With r²SCAN, we obtain for Zr₃PdPt₂Zn₃In₃ in Imm2 a unit cell volume (24 atoms) of 428.7 Å³ and a volume per atom of 17.86 Å³.

With MACE-MPA-0 (machine-learned potential), we obtain for La2Rh4Si4ON in P4/mmm a volume of the conventional unit cell of 192.9 Å³ and a number of formula units Z of 1.

Calculations on C10H4I2 in P21/c with r2SCAN+rVV10 yield a cell volume of 484.5 Å³ and a number of atoms in the cell of 32.

Calculations on Y2AuSi2 in P4/mbm with PET-OMAD-S (machine-learned potential) yield a conventional cell volume (10 atoms) of 196.4 Å³ and a volume per atom of 19.64 Å³.

Calculations on Cs2RbBi3Te2SSe3 in P1 with r²SCAN yield a unit cell volume (12 atoms) of 425.5 Å³.

With r²SCAN, we obtain for Ba₃Ti₂ZrO₉ in Cmmm a conventional cell volume (30 atoms) of 404.2 Å³ and a volume per atom of 13.47 Å³.

Calculations on TaPd in Pm3̄m with vdW-DF3-opt1 yield a unit cell volume of 32.89 Å³ and a number of formula units Z of 1.

Calculations on GaTaBr₆ in C2/m with r2SCAN+rVV10 yield a unit cell volume of 498.2 Å³, a number of atoms in the cell of 16 and a volume per atom of 31.14 Å³.

With PET-MAD-S 1.6 (machine-learned potential), we obtain for InBNAs in R3m a conventional cell volume (hexagonal axes, 12 atoms) of 178.2 Å³.

Calculations on NaO in P42/mmc with MACE-MPA-0 (machine-learned potential) yield a unit cell volume (4 atoms) of 68.88 Å³ and a volume per atom of 17.22 Å³.

Calculations on ε-bismuth(III) oxide with r2SCAN+rVV10 yield a unit cell volume of 346.2 Å³ and a number of formula units Z of 4.

Calculations on LiCuBeSnS₄ in I4̄ with HSE06 yield a unit cell volume (16 atoms) of 303.5 Å³.

Calculations on Cu₆ZnFe₂Sn₃S₁₂ in I4̄ with r²SCAN yield a unit-cell volume (48 atoms) of 949.4 Å³ and a volume per atom of 19.78 Å³.

Calculations on Mg2GeSiN4 in Pmn21 with PBEsol yield a unit cell volume (16 atoms) of 178.7 Å³.

With r2SCAN+D3(BJ), we obtain for WTiSe₃Te in P3m1 a unit cell volume of 267.7 Å³ and a number of formula units Z of 2.

Calculations on HgZnSe2 in P63mc with Stillinger-Weber (force field) yield a unit cell volume of 202.2 Å³, a number of atoms in the cell of 8 and a volume per atom of 25.27 Å³.

With HSE06, we obtain for In29Ir3O48 in R-3 a cell volume V (hexagonal axes) of 3077 Å³ and a number of formula units Z of 3.

Calculations on orthorhombic lanthanum lutetium oxide with r2SCANh yield a unit-cell volume (20 atoms) of 292.0 Å³ and a volume per atom of 14.60 Å³.

Calculations on Ba4AsBr2Cl3 in Imm2 with PBEsol yield a unit cell volume (20 atoms) of 734.4 Å³.

With PBEsol, we obtain for BaSeS in Cc a cell volume V (Z = 4) of 364.2 Å³.

With r²SCAN, we obtain for Sr₂Pd₆Ge in C2/m a unit cell volume of 343.4 Å³ and a number of formula units Z of 2.

With PBE+D3(BJ), we obtain for PbCdSe₂ in P6̄m2 a cell volume V of 268.9 Å³ and a number of atoms in the cell of 8.

Calculations on InGaN2 in P3m1 with PBEsol yield a unit cell volume (4 atoms) of 53.41 Å³ and a volume per atom of 13.35 Å³.

With PET-MAD-S 1.6 (machine-learned potential), we obtain for Ba₂CaNbO₆ in C2/m a cell volume (20 atoms) of 307.5 Å³ and a volume per atom of 15.38 Å³.

Calculations on LiCeNi in Pnma with r²SCAN yield a unit-cell volume (12 atoms) of 231.7 Å³.

With r²SCAN, we obtain for Nb₂Ga₃ in Cmcm a volume of the unit cell (Z = 4) of 325.6 Å³ and a volume per atom of 16.28 Å³.

With r2SCAN+rVV10, we obtain for W₄SSe₇ in P3m1 a unit-cell volume of 245.1 Å³ and a number of formula units Z of 1.

With r²SCAN, we obtain for Sc₂Ge in Pnma a unit cell volume of 241.7 Å³ and a number of formula units Z of 4.

Calculations on CaRhAlSi₂ in I4̄m2 with HSE06 yield a unit cell volume of 168.7 Å³ and a number of formula units Z of 2.

Calculations on NiInSn in Ima2 with HSE06 yield a volume of the conventional unit cell of 221.0 Å³ and a number of atoms in the cell of 12.

Calculations on W₄Rh₅Zn in P4/mmm with PBEsol yield a volume of the unit cell of 141.9 Å³ and a number of atoms in the cell of 10.

Calculations on Cu₂ZnSnS₄ (CZTS) in I4̄2m with HSEsol yield a conventional cell volume of 310.8 Å³ and a number of atoms in the cell of 16.